DFT results

With r²SCANh, we obtain for BaTaNbO6 in P2/m a calculated least direct gap of 4.53 eV, a calculated band gap with spin-orbit coupling of 3.93 eV, a density of 6.79 g/cm³ and an energy above competing phases of 1 meV/atom. Calculations on Y3Ag3Zn2 in P-62m with DFT-r2SCAN yield a mean Bader basin volume (Y) of 16.8 Å³, a mean Bader basin volume (Ag) of 26.9 Å³ and a mean Bader basin volume (Zn) of 22.4 Å³. Calculations on Se substituting for B in TiB in Pnma (1 in 16) with PET-MAD-S 1.6 (machine-learned potential) yield a substitution energy of 1.14 eV. With DFT-r2SCAN, we obtain for Ba$_{2}$Mg$_{4}$AgIn$_{3}$ in No. 115 a reflectance (450 nm) of 52 %, a reflectance (550 nm) of 46 %, a reflectance (633 nm) of 56 % and a reflectance (650 nm) of 58 %. With DFT-r2SCAN, we obtain for a V$_{12}$CrSi$_{3}$(010) slab in No. 47 (terminated by 2 V over V$_{4}$CrSi and, on the other side, terminated by V$_{4}$Si$_{2}$ over 2 V) a mean surface energy of 2.58 J/m² and a mean tensile surface stress averaged over directions of 1.9 N/m. With mBEEF, we obtain for substitutional germanium on the tin site in a sheet of SnPtO$_{4}$ (dopant: Ge, 16.7%) an ionization potential of 7.86 eV. Calculations on zinc-blende AlP in F-43m (+3% biaxial strain in the (111) plane, other dimensions held) with DFT-PBEsol yield a lowest optical phonon at the zone centre (negative if imaginary) of 399.7 cm⁻¹, a mean electronic relative permittivity of 8.455, a long-wavelength refractive index (mean over directions) of 2.908 and a birefringence (extraordinary less ordinary index) of -0.038. Experimentally, unstrained AlP (F-43m) has an electronic permittivity of 7.54 and a refractive index of 3.03 (near the band gap wavelength). Calculations on CaZrO$_{3}$ in No. 161 with MS1 yield a calculated smallest direct gap of 4.998 eV. Calculations on hcp Tl(10-10)/monoclinic SrSiO$_{3}$(11-1) with r²SCAN+rVV10 (remark: this method failed a lab check: work of separation) yield a work of separation of 0.38 J/m². With r²SCAN + SOC, we obtain for Ta$_{8}$Mn in No. 139 an orbital moments (spins along c, Mn) of -0.058 μB. Calculations on LaNi$_{4}$Pd in No. 65 with DFT-r2SCAN yield a unscreened plasma energy of free electrons of 3.95 eV, a least unscreened plasma energy over polarisations of 3.38 eV, a lowest plasmon of 8.48 eV, a plasmonic quality −ε1/ε2 at 633 nm of 0.18, a sunlight absorbed by an opaque piece of 39 % and a daylight through a 10 nm film of 21 %. Calculations on TiW$_{3}$Fe$_{8}$ in No. 156 with DFT-r2SCAN yield a plasma frequency of 2.18 eV, a rms Fermi velocity of 1.61 ×10⁵ m/s, a resistivity times mean free path of 20.2 ×10⁻¹⁶ Ω m², a lowest plasma frequency of 1.90 eV, a highest plasma frequency of 2.31 eV and a resistivity times mean free path along best axis of 18.5 ×10⁻¹⁶ Ω m². Calculations on Fm-3m Na2S(111) on Fd-3m Si(111) with r²SCAN+rVV10 yield a shortest distance across of 2.24 Å. Calculations on Mg3HgSe4 in P-43m (+1.6% biaxial strain in the (111) plane) with DFT-HSE06 yield a calculated smallest direct gap of 2.134 eV. Calculations on Hf$_{3}$ZrN$_{4}$ in No. 194 with r²SCAN with the coupling to phonons yield a Sommerfeld coefficient γ in r2SCAN of 6.08 mJ/(mol K²). Calculations on Cd3Mg2STe4 in Cm with OFR2 (remark: doubtful) yield a hole mass (harmonic mean over directions) of 0.335 m_e.